Simulation summary

Compound & System & Theory & Remark & Formation energy (charge 0) [eV] & Formation energy (charge -1) [eV] & Formation energy (charge -2) [eV] & Formation energy (charge -3) [eV] \\
\hline
amorphous Ta2O5 & Sn on Ta's site, mean over sites, Fermi level at the valence band's top, against grey Sn and bcc Ta & r²SCAN & the same calculation in HSE06 failed its lab check; a learned potential made the glass & 6.82 & 7.24 & 11.10 & 13.55 \\